Computed values

Within r2SCAN meta-GGA, Sc7GaS5 (Cmcm) is found to have an average net Bader charge per Sc atom of 1.49 e, an average net Bader charge per Ga atom of -2.16 e and an average net Bader charge per S atom of -1.65 e.
MnCuGa (P-62m) was studied in r2SCAN meta-GGA, where its average net Bader charge per Mn atom equals 0.62 e, its average net Bader charge per Cu atom equals -0.49 e and its average net Bader charge per Ga atom equals -0.12 e.